First-principles data

We ran r²SCAN+rVV10 with HSE06 band edges on substitutional phosphorus on the sulfur site (PS) in NbAg<sub>3</sub>S<sub>4</sub> in P-43m, cubic (in the growth environment that most promotes this defect) and found that its defect formation energy ΔH<sub>D</sub>,q (q = 0, E<sub>F</sub> = E<sub>V</sub>) is 2.72 eV and its defect formation energy ΔH<sub>D</sub>,q (q = -1, E<sub>F</sub> = E<sub>V</sub>) is 3.73 eV.
We ran r²SCAN+rVV10 with HSE06 band edges on a lithium interstitial defect (Li<sub>i</sub>) in rock-salt SrTe (in the growth environment that most promotes this defect) and found that its defect formation energy ΔH<sub>D</sub>,q (q = +1, E<sub>F</sub> = E<sub>V</sub>) is -1.59 eV and its defect formation energy ΔH<sub>D</sub>,q (q = 0, E<sub>F</sub> = E<sub>V</sub>) is 0.81 eV.
When the zirconium self-interstitial (Zr<sub>i</sub>) in reidite (ZrSiO<sub>4</sub>) (in the growth environment that most promotes this defect) is calculated with r²SCAN with HSE06 band edges (remark: further charges may be stable), the defect formation energy ΔH<sub>D</sub>,q (q = +4, E<sub>F</sub> = E<sub>V</sub>) is -8.58 eV, the defect formation energy ΔH<sub>D</sub>,q (q = +3, E<sub>F</sub> = E<sub>V</sub>) is -4.14 eV, the defect formation energy ΔH<sub>D</sub>,q (q = +1, E<sub>F</sub> = E<sub>V</sub>) is 4.58 eV and the defect formation energy ΔH<sub>D</sub>,q (q = -1, E<sub>F</sub> = E<sub>V</sub>) is 15.43 eV.
When substitutional vanadium on the strontium site in Au<sub>2</sub>Sr<sub>4</sub>BaO<sub>8</sub> in I4/mmm, tetragonal (in the growth environment that most promotes this defect) is calculated with r²SCAN with HSE06 band edges, the defect formation energy ΔH<sub>D</sub>,q (q = +3, E<sub>F</sub> = E<sub>V</sub>) is 2.62 eV, the defect formation energy ΔH<sub>D</sub>,q (q = +2, E<sub>F</sub> = E<sub>V</sub>) is 3.27 eV, the defect formation energy ΔH<sub>D</sub>,q (q = +1, E<sub>F</sub> = E<sub>V</sub>) is 3.75 eV, the defect formation energy ΔH<sub>D</sub>,q (q = 0, E<sub>F</sub> = E<sub>V</sub>) is 5.54 eV, the defect formation energy ΔH<sub>D</sub>,q (q = -2, E<sub>F</sub> = E<sub>V</sub>) is 11.37 eV and the defect formation energy ΔH<sub>D</sub>,q (q = -3, E<sub>F</sub> = E<sub>V</sub>) is 14.14 eV.
When substitutional silicon on the nitrogen site (SiN) in C<sub>9</sub>H<sub>10</sub>N<sub>4</sub>S<sub>2</sub> in P-1, triclinic (2i site, fractional coordinates 0.28, 0.49, 0.97, in equilibrium with the competing phases the host would decompose into) is calculated with r²SCAN+rVV10 with HSE06 band edges, the defect formation energy ΔH<sub>D</sub>,q (q = +1, E<sub>F</sub> = E<sub>V</sub>) is 4.58 eV, the defect formation energy ΔH<sub>D</sub>,q (q = 0, E<sub>F</sub> = E<sub>V</sub>) is 5.75 eV and the defect formation energy ΔH<sub>D</sub>,q (q = -1, E<sub>F</sub> = E<sub>V</sub>) is 8.16 eV.
When substitutional fluorine on the oxygen site (FO) in TiHfO<sub>4</sub> in P-1, triclinic (2i site, fractional coordinates 0.22, 0.08, 0.88, growth regime where this defect forms most readily) is calculated with r²SCAN with HSE06 band edges, the defect formation energy ΔH<sub>D</sub>,q (q = +1, E<sub>F</sub> = E<sub>V</sub>) is -3.55 eV and the defect formation energy ΔH<sub>D</sub>,q (q = 0, E<sub>F</sub> = E<sub>V</sub>) is 0.36 eV.
When substitutional germanium on the silicon site (GeSi) in orthorhombic BaSi<sub>2</sub> in Pnma, orthorhombic (Wyckoff position 4c at (0.41, 0.25, 0.59), growth conditions giving the defect its lowest formation energy) is calculated with r²SCAN with HSE06 band edges, the defect formation energy ΔH<sub>D</sub>,q (q = +2, E<sub>F</sub> = E<sub>V</sub>) is 0.35 eV, the defect formation energy ΔH<sub>D</sub>,q (q = +1, E<sub>F</sub> = E<sub>V</sub>) is 0.09 eV, the defect formation energy ΔH<sub>D</sub>,q (q = 0, E<sub>F</sub> = E<sub>V</sub>) is 0.06 eV and the defect formation energy ΔH<sub>D</sub>,q (q = -1, E<sub>F</sub> = E<sub>V</sub>) is 1.53 eV.
We ran r²SCAN with HSE06 band edges on the oxygen self-interstitial (O<sub>i</sub>) in GaSc<sub>3</sub>O<sub>6</sub> in R-3, rhombohedral (in the growth environment that most promotes this defect) (remark: further charges may be stable) and found that its defect formation energy ΔH<sub>D</sub>,q (q = +1, E<sub>F</sub> = E<sub>V</sub>) is 1.61 eV, its defect formation energy ΔH<sub>D</sub>,q (q = 0, E<sub>F</sub> = E<sub>V</sub>) is 2.59 eV, its defect formation energy ΔH<sub>D</sub>,q (q = -1, E<sub>F</sub> = E<sub>V</sub>) is 5.67 eV and its defect formation energy ΔH<sub>D</sub>,q (q = -2, E<sub>F</sub> = E<sub>V</sub>) is 8.11 eV.
When substitutional zinc on the magnesium site (ZnMg) in α-Bi<sub>2</sub>Mg<sub>3</sub> (Wyckoff position 2d (1/3, 2/3, 0.37), most favorable growth conditions for the defect) is calculated with r²SCAN+rVV10 with HSE06 band edges, the defect formation energy ΔH<sub>D</sub>,q (q = 0, E<sub>F</sub> = E<sub>V</sub>) is 0.19 eV.
When substitutional fluorine on the selenium site (FSe) in ullmannite-type IrSbSe (in the growth environment that most promotes this defect) is calculated with r²SCAN with HSE06 band edges (remark: further charges may be stable), the defect formation energy ΔH<sub>D</sub>,q (q = +1, E<sub>F</sub> = E<sub>V</sub>) is 0.94 eV, the defect formation energy ΔH<sub>D</sub>,q (q = 0, E<sub>F</sub> = E<sub>V</sub>) is 2.40 eV and the defect formation energy ΔH<sub>D</sub>,q (q = -1, E<sub>F</sub> = E<sub>V</sub>) is 4.06 eV.
We ran r²SCAN+rVV10 with HSE06 band edges on Si on Ga's site in Cu2GaAlTe4 in I-4 (in the growth that favours it most) and found that its defect formation energy ΔH<sub>D</sub>,q (q = +1, E<sub>F</sub> = E<sub>V</sub>) is 0.06 eV, its defect formation energy ΔH<sub>D</sub>,q (q = 0, E<sub>F</sub> = E<sub>V</sub>) is 1.18 eV and its defect formation energy ΔH<sub>D</sub>,q (q = -1, E<sub>F</sub> = E<sub>V</sub>) is 2.31 eV.
We ran r²SCAN with HSE06 band edges on substitutional praseodymium on the bismuth site (PrBi) in In<sub>5</sub>Bi<sub>3</sub>S<sub>12</sub> in C2/m, monoclinic (4i site, fractional coordinates 0.32, 0, 0.77, growth regime where this defect forms most readily) and found that its defect formation energy ΔH<sub>D</sub>,q (q = +2, E<sub>F</sub> = E<sub>V</sub>) is -1.21 eV, its defect formation energy ΔH<sub>D</sub>,q (q = +1, E<sub>F</sub> = E<sub>V</sub>) is -0.14 eV and its defect formation energy ΔH<sub>D</sub>,q (q = 0, E<sub>F</sub> = E<sub>V</sub>) is 0.01 eV.
When Li on Ca's site in Ca(SCN)2 in C2/c (in equilibrium with the phases into which the crystal would decompose) is calculated with r²SCAN with HSE06 band edges (remark: further charges may be stable), the defect formation energy ΔH<sub>D</sub>,q (q = 0, E<sub>F</sub> = E<sub>V</sub>) is 1.41 eV and the defect formation energy ΔH<sub>D</sub>,q (q = -1, E<sub>F</sub> = E<sub>V</sub>) is 2.44 eV.
We ran r²SCAN with HSE06 band edges on the oxygen self-interstitial (O<sub>i</sub>) in SnMg<sub>6</sub>O<sub>8</sub> in Fm-3m, cubic (in the growth environment that most promotes this defect) (remark: further charges may be stable; The perfect crystal gains by a distortion that a defect or a carrier set off in another calculation, so it is probably unstable at 0 K, and these numbers are for the undistorted form) and found that its defect formation energy ΔH<sub>D</sub>,q (q = 0, E<sub>F</sub> = E<sub>V</sub>) is 3.05 eV, its defect formation energy ΔH<sub>D</sub>,q (q = -1, E<sub>F</sub> = E<sub>V</sub>) is 7.13 eV and its defect formation energy ΔH<sub>D</sub>,q (q = -2, E<sub>F</sub> = E<sub>V</sub>) is 11.96 eV.
When substitutional lanthanum on the strontium site (LaSr) in Au<sub>2</sub>SrO<sub>4</sub> in I4<sub>1</sub>/a, tetragonal (in equilibrium with the competing phases the host would decompose into) is calculated with r²SCAN with HSE06 band edges (remark: further charges may be stable), the defect formation energy ΔH<sub>D</sub>,q (q = +1, E<sub>F</sub> = E<sub>V</sub>) is -1.35 eV.
When substitutional nitrogen on the tellurium site (NTe) in HfCu<sub>2</sub>Te<sub>2</sub>Se in C2/m, monoclinic (4i site, fractional coordinates 0.42, 0, 0.63, growth regime where this defect forms most readily) is calculated with r²SCAN with HSE06 band edges, the defect formation energy ΔH<sub>D</sub>,q (q = 0, E<sub>F</sub> = E<sub>V</sub>) is 2.99 eV and the defect formation energy ΔH<sub>D</sub>,q (q = -1, E<sub>F</sub> = E<sub>V</sub>) is 3.02 eV.
When interstitial O in Ba2SrO3 in Immm (in the growth that favours it most) is calculated with r²SCAN with HSE06 band edges (remark: further charges may be stable), the defect formation energy ΔH<sub>D</sub>,q (q = 0, E<sub>F</sub> = E<sub>V</sub>) is 0.75 eV, the defect formation energy ΔH<sub>D</sub>,q (q = -1, E<sub>F</sub> = E<sub>V</sub>) is 3.57 eV and the defect formation energy ΔH<sub>D</sub>,q (q = -2, E<sub>F</sub> = E<sub>V</sub>) is 5.46 eV.
We ran r²SCAN+rVV10 with HSE06 band edges on substitutional carbon on the antimony site (CSb) in SnZnSbAs in Cc, monoclinic (in the growth environment that most promotes this defect) and found that its defect formation energy ΔH<sub>D</sub>,q (q = 0, E<sub>F</sub> = E<sub>V</sub>) is 2.85 eV and its defect formation energy ΔH<sub>D</sub>,q (q = -1, E<sub>F</sub> = E<sub>V</sub>) is 2.86 eV.
We ran r²SCAN with HSE06 band edges on Ni on Cu's site in Ag2CuAsO4 in P1 (in the growth that favours it most) (remark: further charges may be stable) and found that its defect formation energy ΔH<sub>D</sub>,q (q = +1, E<sub>F</sub> = E<sub>V</sub>) is 0.06 eV.
We ran r²SCAN+rVV10 with HSE06 band edges on a gallium-on-silver antisite (GaAg) in AlGaAg<sub>2</sub>Te<sub>4</sub> in I-4, tetragonal (Wyck. 2a, frac. coords. 0 0 0, most defect-favoring growth limit) (remark: further charges may be stable) and found that its defect formation energy ΔH<sub>D</sub>,q (q = +2, E<sub>F</sub> = E<sub>V</sub>) is -0.01 eV, its defect formation energy ΔH<sub>D</sub>,q (q = +1, E<sub>F</sub> = E<sub>V</sub>) is 0.66 eV and its defect formation energy ΔH<sub>D</sub>,q (q = 0, E<sub>F</sub> = E<sub>V</sub>) is 1.31 eV.
We ran r²SCAN+rVV10 with HSE06 band edges on a gallium-on-indium antisite (GaIn) in GaInAg<sub>2</sub>Te<sub>4</sub> in I-4, tetragonal (in the growth environment that most promotes this defect) and found that its defect formation energy ΔH<sub>D</sub>,q (q = 0, E<sub>F</sub> = E<sub>V</sub>) is 0.04 eV.
We ran r²SCAN with HSE06 band edges on substitutional fluorine on the oxygen site (FO) in Pb<sub>2</sub>B<sub>2</sub>O<sub>5</sub> in P1, triclinic (Wyck. 1a, frac. coords. 0.9 0.43 0.41, most defect-favoring growth limit) (remark: further charges may be stable) and found that its defect formation energy ΔH<sub>D</sub>,q (q = +1, E<sub>F</sub> = E<sub>V</sub>) is -2.10 eV and its defect formation energy ΔH<sub>D</sub>,q (q = -1, E<sub>F</sub> = E<sub>V</sub>) is 4.04 eV.